Computed values

According to r²SCAN, FeCaC [P4/nmm, no. 129] has a formation energy per atom of -0.02 eV/atom. According to r²SCAN, K2PdSe2 [Cmc21] has a formation energy per atom of -1.04 eV/atom.